AM05 gives TiNiAl3 (space group Cmcm, #63) a DOS near EF (about ±0.4 eV) of 0.695 states/eV per atom.
HSE06 hybrid DFT predicts that WPd12Sn3 (space group P4/mmm, #123) has a DOS near EF (about ±0.4 eV) of 0.404 states/eV per atom.
BEEF-vdW gives CuAsSe (space group Pnma, #62) a DOS near EF (about ±0.4 eV) of 0.152 states/eV per atom.
r2SCAN meta-GGA gives Ta3CuAu2Zn6 (space group Cmmm, #65) a DOS near EF (about ±0.4 eV) of 0.347 states/eV per atom, a polycrystalline shear modulus in the Voigt-Reuss-Hill approximation of 58.20 GPa, a Hill Young's modulus EH of 154.8 GPa, a ν (Hill average) of 0.330, an isotropic aggregate VP of 4.255 km/s and a transverse sound velocity vt of the polycrystalline aggregate of 2.143 km/s.
MGGAC gives Sc6BC (space group P2/m, #10) (1 + 1 superlattice) (remark: doubtful: the average over energy may be far from the value at the Fermi level itself, and can even change the other way) a DOS near EF (about ±0.4 eV) of 0.895 states/eV per atom.
r2SCAN meta-GGA gives HfMoCN (space group P31m, #157) a DOS near EF (about ±0.4 eV) of 0.414 states/eV per atom.
mBEEF predicts that Cr3S4 (space group R-3, #148) has a DOS near EF (about ±0.4 eV) of 0.628 states/eV per atom.
r2SCAN meta-GGA predicts that Pb2Ge3HgTe6 (space group C2/m, #12) has a DOS near EF (about ±0.4 eV) of 0.288 states/eV per atom.
HSE06 hybrid DFT predicts that a neutral interstitial H atom in NbWMo14 (space group P4/mmm, #123) (32-atom cell) has a DOS near EF (about ±0.4 eV) of 0.418 states/eV per atom.
DFT-LDA gives La3Bi2S (space group P-3m1, #164) a DOS near EF (about ±0.4 eV) of 0.351 states/eV per atom.
GGA-PBEsol predicts that a neutral Nb-on-In antisite defect in Nb3In (space group P4/mmm, #123) (32-atom cell) has a DOS near EF (about ±0.4 eV) of 0.739 states/eV per atom.
BEEF-vdW predicts that CaY3Si8 (space group P-4m2, #115) has a DOS near EF (about ±0.4 eV) of 0.381 states/eV per atom.
HSE06 hybrid DFT predicts that CuFeCoGe2 (space group Pmma, #51) has a DOS near EF (about ±0.4 eV) of 0.284 states/eV per atom, a polycrystalline shear modulus in the Voigt-Reuss-Hill approximation of 105.4 GPa, a Hill Young's modulus EH of 266.7 GPa and a ν (Hill average) of 0.265.
rVV10 predicts that a neutral Sb vacancy defect (site 1 of 2) in Sb3Se4 (space group R-3m, #166) (49-atom cell) has a DOS near EF (about ±0.4 eV) of 0.336 states/eV per atom.
r2SCAN meta-GGA predicts that Au substituting for Ir in TiFe2Ir (space group F-43m) (1 in 8) (remark: doubtful) has a DOS near EF (about ±0.4 eV) of 0.495 states/eV per atom, a spin polarization near the Fermi level of -12.40 %, a total magnetic moment per cell of 40.07 Bohr magnetons and a highest spin magnetic moment among all atomic sites of 3.162 Bohr magnetons.
GGA-PBEsol gives Ru3Ir2PdNi6 (space group Pmm2, #25) (on the lattice of Fe3Ir2PdNi6) a DOS near EF (about ±0.4 eV) of 1.473 states/eV per atom.